* rutile-type zinc fluoride: r²SCAN conventional cell volume 69.18 Å³, number of formula units Z 2, volume per atom 11.53 Å³